First-principles data

Calculations on triclinic C16H28Mg3N2O24 [#2] with r2SCAN+rVV10 yield a C44 of 19.8 GPa, a C55 of 12.6 GPa, a C66 of 13.0 GPa, a C14 of 1.7 GPa, a C15 of 2.4 GPa and a C16 of 4.3 GPa.
With r2SCAN meta-GGA, we obtain for Na5MnS4 [Pmmn] a C11 of 47.9 GPa, a C12 of 18.5 GPa, a C13 of 24.3 GPa, a C22 of 57.0 GPa, a C23 of 20.3 GPa and a C33 of 40.4 GPa.
With r2SCAN meta-GGA, we obtain for orthorhombic LaMn2GeC [#63] a C44 of 52.2 GPa, a C55 of 84.3 GPa and a C66 of 66.3 GPa.
With r2SCAN meta-GGA, we obtain for Sr2Cu3Ga4Al [P-4m2] a C11 of 129 GPa, a C12 of 21.7 GPa, a C13 of 55.7 GPa, a C33 of 104 GPa, a C44 of 45.5 GPa and a C66 of 29.7 GPa.
Calculations on hexagonal Mg3IrPt2In3 [#189] with r2SCAN meta-GGA yield a C11 of 176 GPa, a C12 of 108 GPa, a C13 of 93.2 GPa, a C33 of 67.9 GPa and a C44 of 49.2 GPa.
Calculations on triclinic C6H18FeHgN4Sb2Se5 [#2] with r2SCAN+rVV10 yield a C11 of 36.1 GPa, a C12 of 10.1 GPa, a C13 of 8.1 GPa, a C22 of 31.2 GPa, a C23 of 12.2 GPa and a C33 of 30.6 GPa.
With r2SCAN+rVV10, we obtain for monoclinic YCl3·6H2O [#13] a C44 of 7.5 GPa, a C55 of 12.2 GPa, a C66 of 13.7 GPa, a C15 of 3.9 GPa, a C25 of 1.5 GPa and a C35 of -2.3 GPa.
With r2SCAN meta-GGA, we obtain for tetragonal YCrFeSi2 [#119] a C11 of 207 GPa, a C12 of 110 GPa, a C13 of 79.2 GPa, a C33 of 218 GPa, a C44 of 99.9 GPa and a C66 of 114 GPa.
Calculations on monoclinic Ag2Mg2TeO6 [#12] with r2SCAN meta-GGA yield a C44 of 6.7 GPa, a C55 of 5.5 GPa, a C66 of 67.6 GPa, a C15 of 1.0 GPa, a C25 of 4.1 GPa and a C35 of 18.4 GPa.
With r2SCAN+rVV10, we obtain for Ba2Ag2TeSe2 [C2/m] a C44 of 8.6 GPa, a C55 of 15.6 GPa, a C66 of 24.8 GPa, a C15 of -1.4 GPa, a C25 of 3.5 GPa and a C35 of -7.4 GPa.
Calculations on tetragonal TaNb4Sb4 [#87] with r2SCAN meta-GGA yield a C11 of 148 GPa, a C12 of 102 GPa, a C13 of 63.1 GPa, a C33 of 169 GPa, a C44 of 81.2 GPa and a C66 of 73.9 GPa.
Calculations on trigonal Mg2TeS [#156] with r2SCAN+rVV10 and r2SCAN yield a C11 of 70.1 GPa, a C12 of 37.4 GPa, a C13 of 32.3 GPa, a C33 of 73.3 GPa, a C44 of 13.5 GPa and a C14 of -1.8 GPa.
With r2SCAN+rVV10, we obtain for trigonal Ba3Ag2Zn2P4 [#164] a C11 of 117 GPa, a C12 of 38.0 GPa, a C13 of 34.9 GPa, a C33 of 105 GPa, a C44 of 35.2 GPa and a C14 of -2.5 GPa.
With r2SCAN meta-GGA, we obtain for orthorhombic LaYGaSn [#38] a C11 of 122 GPa, a C12 of 43.5 GPa, a C13 of 24.6 GPa, a C22 of 104 GPa, a C23 of 40.1 GPa and a C33 of 133 GPa.
Calculations on tetragonal ScTi2Pt9 [#123] with r2SCAN meta-GGA yield a C11 of 353 GPa, a C12 of 192 GPa, a C13 of 190 GPa, a C33 of 351 GPa, a C44 of 139 GPa and a C66 of 141 GPa.
With r2SCAN meta-GGA, we obtain for TiCo2Pd [P4/mmm] a C11 of 281 GPa, a C12 of 156 GPa, a C13 of 128 GPa, a C33 of 230 GPa, a C44 of 140 GPa and a C66 of 108 GPa.
With r2SCAN+U, we obtain for Sr2Fe3Sb(PO4)6 [R3] a C15 of -1.1 GPa.
Calculations on orthorhombic Nb2O5 [#19] with r2SCAN meta-GGA yield a C11 of 89.3 GPa, a C12 of 21.5 GPa, a C13 of 18.2 GPa, a C22 of 130 GPa, a C23 of 49.5 GPa and a C33 of 128 GPa.
With r2SCAN meta-GGA, we obtain for tetragonal HfNi4P2 [#136] a C11 of 303 GPa, a C12 of 154 GPa, a C13 of 176 GPa, a C33 of 332 GPa, a C44 of 102 GPa and a C66 of 88.5 GPa.
Calculations on monoclinic NaCaB5O9 [#14] with r2SCAN meta-GGA yield a C11 of 191 GPa, a C12 of 36.6 GPa, a C13 of 31.2 GPa, a C22 of 107 GPa, a C23 of 38.4 GPa and a C33 of 67.0 GPa.
With r2SCAN+rVV10, we obtain for tetragonal LaAgBiSb [#129] a C11 of 119 GPa, a C12 of 54.6 GPa, a C13 of 43.9 GPa, a C33 of 80.6 GPa, a C44 of 34.8 GPa and a C66 of 51.2 GPa.
With r2SCAN+rVV10, we obtain for monoclinic C11H8N2S [#4] a C44 of 5.3 GPa, a C55 of 5.4 GPa, a C66 of 3.3 GPa, a C15 of 0.1 GPa, a C25 of -1.3 GPa and a C35 of 4.5 GPa.
Calculations on monoclinic Ba2Si3O8 [#4] with r2SCAN meta-GGA yield a C44 of 36.7 GPa, a C55 of 37.0 GPa, a C66 of 37.2 GPa, a C15 of 5.2 GPa, a C25 of 3.2 GPa and a C35 of -5.6 GPa.
With r2SCAN meta-GGA, we obtain for monoclinic La(SeO3)F [#14] a C11 of 94.8 GPa, a C12 of 38.0 GPa, a C13 of 46.5 GPa, a C22 of 123 GPa, a C23 of 40.7 GPa and a C33 of 113 GPa.
Calculations on monoclinic Ta2NbW2Mo4 [#12] with r2SCAN meta-GGA yield a C11 of 400 GPa, a C12 of 156 GPa, a C13 of 210 GPa, a C22 of 456 GPa, a C23 of 159 GPa and a C33 of 404 GPa.
Calculations on monoclinic CrTaO4 [#14] with r2SCAN+U yield a C44 of 157 GPa, a C55 of 116 GPa, a C66 of 197 GPa, a C15 of 39.0 GPa, a C25 of -28.3 GPa and a C35 of 31.4 GPa.
Calculations on Co2Ga [I4/mmm] with r2SCAN meta-GGA yield a C11 of 186 GPa, a C12 of 132 GPa, a C13 of 153 GPa, a C33 of 223 GPa, a C44 of 111 GPa and a C66 of 124 GPa.
With r2SCAN+rVV10, we obtain for trigonal Gd2SnI2 [#164] a C11 of 56.4 GPa, a C12 of 17.9 GPa, a C13 of 11.8 GPa, a C33 of 31.2 GPa, a C44 of 8.5 GPa and a C14 of -0.5 GPa.
Calculations on BiGeSbO6 [P312] with r2SCAN meta-GGA yield a C11 of 307 GPa, a C12 of 138 GPa, a C13 of 101 GPa, a C33 of 192 GPa, a C44 of 77.1 GPa and a C15 of 27.0 GPa.
Calculations on Sc3RuIn [Fmmm] with r2SCAN meta-GGA yield a C11 of 173 GPa, a C12 of 56.7 GPa, a C13 of 65.2 GPa, a C22 of 115 GPa, a C23 of 43.1 GPa and a C33 of 112 GPa.
Calculations on rhombohedral ScPt2Zn2Ga2 [#166] with r2SCAN meta-GGA yield a C11 of 200 GPa, a C12 of 128 GPa, a C13 of 84.8 GPa, a C33 of 214 GPa, a C44 of 23.3 GPa and a C14 of -14.8 GPa.
Calculations on monoclinic HgBeS2 [#8] with r2SCAN meta-GGA yield a C46 of 7.9 GPa.